crystal, symmetry, functional, net magnetic moment per formula unit [μB]
TlFeSe2, P3m1, r²SCAN, 0.00